Computed values

Mo₃AsP₂ (space group R32); SevenNet-l3i5 (machine-learned potential); volume of the unit cell (hexagonal axes, Z = 3): 274.2 Å³; volume per atom: 15.24 Å³
ZrSi7C5Ge3 (space group Pm); LDA; volume of the unit cell: 213.0 Å³; number of formula units Z: 1
PdIr₃Sc₂Si₄ (space group P4̄m2); PBEsol; volume of the unit cell: 156.9 Å³; number of formula units Z: 1; volume per atom: 15.69 Å³
Mg2Bi2S4IBr (space group Cm); vdW-DF-cx; volume of the unit cell: 483.7 Å³; number of formula units Z: 2